Computed values

We ran r2SCAN meta-GGA on NaBeB3O6 in Pna21 and found that its ΔE(VB1–VB2) is 0.00 eV.